Computed values

Task: estimate the PBEsol result for Pd6AuCu in P4/mmm, tetragonal (remark: without LO-TO splitting).
Answer: ω_max(Γ) 229 cm^-1

Task: estimate the HSE06 result for Heusler Ru2CrGe.
Answer: calculated electronic band gap 0.35 eV

Q: What does r2SCAN give for Zr3Ti2Si3 in P6_3/mcm, hexagonal?
A: The magnitude of the Ti quadrupole coupling constant is 2.42 MHz, the highest nuclear quadrupole resonance frequency of titanium is 0.518 MHz, the EFG V_zz (Si) is 2.99 ×10²¹ V/m² and the silicon electric field gradient (EFG) asymmetry parameter is 0.00.

Q: What does r2SCAN give for ZrGaAl2 in P4/mmm, tetragonal?
A: The bulk elastic modulus is 108 GPa.